DFT results

- hexagonal Mo5N8W3 [P-6m2, hexagonal]: PET-OMAD-S (machine-learned potential) conventional cell volume 158.4 Å³, number of atoms in the cell 16, volume per atom 9.899 Å³